Computed values

formula	symmetry	expt.	method	result
Y2UPuO8	Pmmm	-	r2SCAN+U	formation energy relative to the convex hull 8 meV atom⁻¹; D_calc 8.61 g/cm^3
Si2C2H3Cl5	P-1	-	r2SCAN+rVV10	formation energy relative to the convex hull 32 meV atom⁻¹; atomisation energy per atom 4.10 eV/atom; D_calc 1.96 g/cm^3
ferrobustamite (Ca5FeSi6O18)	-	-	r2SCAN+U	formation energy relative to the convex hull 1 meV atom⁻¹; D_calc 3.07 g/cm^3
rhombohedral perovskite CsGeI3	-	-	r2SCAN+rVV10	formation energy relative to the convex hull 0.0 meV atom⁻¹; atomisation energy per atom 2.77 eV/atom; D_calc 4.63 g/cm^3; formation energy per atom including spin-orbit coupling -0.920 eV/atom
Ra3MnThS6	R-3c	-	r2SCAN+rVV10	formation energy relative to the convex hull 0.0 meV atom⁻¹; atomisation energy per atom 5.18 eV/atom; D_calc 6.23 g/cm^3; formation energy per atom including spin-orbit coupling -2.149 eV/atom
C3S2Cl4	P21/c	-	r2SCAN+rVV10	formation energy relative to the convex hull 134 meV atom⁻¹; atomisation energy per atom 3.91 eV/atom; D_calc 2.06 g/cm^3
SrMnGe	P4/nmm	-	r2SCAN	formation energy relative to the convex hull 0.0 meV atom⁻¹; atomisation energy per atom 3.54 eV/atom; D_calc 4.94 g/cm^3
Ag5I4Cl	R3m	-	r2SCAN+rVV10	formation energy relative to the convex hull 45 meV atom⁻¹; atomisation energy per atom 2.60 eV/atom; D_calc 5.49 g/cm^3; formation energy per atom including spin-orbit coupling -0.291 eV/atom
K6InF12	R-3	-	r2SCAN	formation energy relative to the convex hull 36 meV atom⁻¹; atomisation energy per atom 3.46 eV/atom; D_calc 2.65 g/cm^3
ZrHSCl	R3m	-	r2SCAN+rVV10	formation energy relative to the convex hull 0.0 meV atom⁻¹; atomisation energy per atom 4.76 eV/atom; D_calc 3.90 g/cm^3
C10H4CuN5O2	P-1	-	r2SCAN+rVV10	formation energy relative to the convex hull 298 meV atom⁻¹; atomisation energy per atom 5.49 eV/atom; D_calc 1.91 g/cm^3
MnIn2SeS3	P1	MnIn2SeS3 (spinel, Fd-3m): density = 4.73 g/cm³ (hydrostatic weighing)	r2SCAN+rVV10	formation energy relative to the convex hull 48 meV atom⁻¹; atomisation energy per atom 3.77 eV/atom; D_calc 4.31 g/cm^3
Tl2GaPuBr6	P21/c	-	r2SCAN+U	formation energy relative to the convex hull 59 meV atom⁻¹; D_calc 5.64 g/cm^3
MnCr2GeSe6	R3	-	r2SCAN	formation energy relative to the convex hull 125 meV atom⁻¹; atomisation energy per atom 3.52 eV/atom; D_calc 5.59 g/cm^3
RhPTe	Pbca	-	r2SCAN	formation energy relative to the convex hull 0.0 meV atom⁻¹; atomisation energy per atom 4.31 eV/atom; D_calc 7.61 g/cm^3; formation energy per atom including spin-orbit coupling -0.603 eV/atom
C12H14N2O2	P-1	-	r2SCAN+rVV10	formation energy relative to the convex hull 121 meV atom⁻¹; atomisation energy per atom 4.92 eV/atom; D_calc 1.43 g/cm^3
Cd2ZnCl6	C2/c	-	r2SCAN+rVV10	formation energy relative to the convex hull 60 meV atom⁻¹; atomisation energy per atom 2.72 eV/atom; D_calc 3.72 g/cm^3
orthorhombic Ca2Ge	-	-	r2SCAN	formation energy relative to the convex hull 0.0 meV atom⁻¹; atomisation energy per atom 3.41 eV/atom; D_calc 3.04 g/cm^3
CsMn2PuBr8	R-3	-	r2SCAN+U+rVV10	formation energy relative to the convex hull 85 meV atom⁻¹; D_calc 4.62 g/cm^3; formation energy per atom including spin-orbit coupling -1.549 eV/atom
Sr2BeUS5	Cmc21	-	r2SCAN	formation energy relative to the convex hull 57 meV atom⁻¹; atomisation energy per atom 5.01 eV/atom; D_calc 4.57 g/cm^3; formation energy per atom including spin-orbit coupling -1.939 eV/atom
ordered Cs0.5Na0.5C	Pbcm	-	r2SCAN	formation energy relative to the convex hull 167 meV atom⁻¹; atomisation energy per atom 4.13 eV/atom; D_calc 3.19 g/cm^3
Na2PbNiCl6	R3	-	r2SCAN+U+rVV10	formation energy relative to the convex hull 68 meV atom⁻¹; D_calc 3.60 g/cm^3; formation energy per atom including spin-orbit coupling -1.466 eV/atom
NiV2Te2O10	P-1	-	r2SCAN+U	formation energy relative to the convex hull 0.0 meV atom⁻¹; D_calc 5.35 g/cm^3; formation energy per atom including spin-orbit coupling -1.729 eV/atom
Cs2PuI5Cl	I4mm	-	r2SCAN+rVV10	formation energy relative to the convex hull 20 meV atom⁻¹; atomisation energy per atom 3.14 eV/atom; D_calc 5.00 g/cm^3; formation energy per atom including spin-orbit coupling -1.604 eV/atom